* K2FeAuF6 in I4/mmm: r2SCAN+U unit cell volume 338.8 Å³, number of formula units Z 2
* SrCaPd2CuGe3 in P1: GGA-PBEsol unit cell volume 314.2 Å³, number of formula units Z 2
* Ag2Hg6BiSbO12 in R-3, #148: r²SCAN unit cell volume (hexagonal axes) 1043 Å³, number of formula units Z 3
* Ge2Si in P-3m1, #164: PET-OMAD-S (machine-learned potential) unit cell volume 130.6 Å³, number of atoms in the cell 6, volume per atom 21.76 Å³
* Rh2VSn in I4/mmm, #139: r²SCAN unit cell volume 121.8 Å³, number of atoms in the cell 8
* Zr4ZnGa in I422, #97: r²SCAN unit cell volume 241.6 Å³, number of formula units Z 2, volume per atom 20.13 Å³
* PbCdTe2 in R-3m, #166: PET-MAD-S 1.6 (machine-learned potential) unit cell volume (hexagonal axes, Z = 3) 377.4 Å³
* Zr2Cd in I4/mmm: MACE-MPA-0 (machine-learned potential) unit cell volume 135.2 Å³, number of atoms in the cell 6
* CsCl-type YCu: SCAN unit cell volume (Z = 1) 41.14 Å³, volume per atom 20.57 Å³
* KSnBrI2 in P21/m: vdW-DF2 unit cell volume 428.5 Å³, number of atoms in the cell 10
* Sc2Ti2O7 in C2/m: r²SCAN unit cell volume 287.8 Å³, number of atoms in the cell 22
* Sc8AsP3Se4 in R-3m, #166: HISS unit cell volume (hexagonal axes, Z = 3) 940.1 Å³
* TiNbNi2Zn2 in P-3m1, #164: HSE unit cell volume (6 atoms) 80.79 Å³
* Zr3Zn2O in P4132, #213: MACE-MPA-0 (machine-learned potential) unit cell volume 397.6 Å³, number of formula units Z 4, volume per atom 16.57 Å³
* Gd6TeO12 in R-3: SevenNet-l3i5 (machine-learned potential) unit cell volume (hexagonal axes, 57 atoms) 827.8 Å³, volume per atom 14.52 Å³
* LaMgSi in P4/nmm, #129: r²SCAN unit cell volume (6 atoms) 146.1 Å³
* Nb2TaAl in P4/mmm, #123: WC unit cell volume 68.76 Å³, number of formula units Z 1
* FeNi2Ge in Fm-3m, #225: SevenNet-0 (machine-learned potential) unit cell volume 191.1 Å³, number of formula units Z 4
* RbMgNaTe2 in I-4m2, #119: r²SCAN unit cell volume 352.1 Å³, number of atoms in the cell 10, volume per atom 35.21 Å³
* CaLaPdZn in F-43m: DFT-LDA unit cell volume 356.6 Å³, number of atoms in the cell 16
* BaSr3Ca4Sn4 in Pm, #6: HSE unit cell volume 433.0 Å³, number of formula units Z 1
* Sc4Nb4F27 in P-1, #2: r²SCAN unit cell volume (35 atoms) 497.7 Å³, volume per atom 14.22 Å³
* LaZr2Al in Cmcm, #63: GGA-PBEsol unit cell volume (Z = 4) 399.8 Å³, volume per atom 24.99 Å³
* Hf2Ni2GaSb in I-42d, #122: r²SCAN unit cell volume (24 atoms) 423.8 Å³